ludlockite Fe₄PbAs₁₀O₂₂, (001) in-plane biaxial strain of +0.5%
functional: r2SCAN+rVV10
remark: not the ground state
longest center-to-vertex distance in the Pb coordination polyhedron: 2.905 Å